We ran HSE06 on a (101̄0) slab of Nb₆Ba₃Si₄O₂₆ [P6̄2m] (top layer 2 O, then Ba, from the bulk band edges) and found that its surface ionization energy is 8.46 eV.
We ran r2SCAN on Ga₄InAg₄ [P4₂/nmc] and found that its field gradient Vzz (Ga) is -3.48 ×10²¹ V/m², its field gradient's asymmetry (Ga) is 0.09, its quadrupole coupling size (Ga) is 14.4 MHz and its highest NQR line (Ga) is 7.20 MHz.